Simulation summary

compound, space group, system, theory, remark, energy of formation [eV]
La2Pd4ZnAl3, C222, "neutral La vacancy, 30-atom cell, from the pure elements", PET-MAD-S 1.6 (machine-learned potential), doubtful, 3.9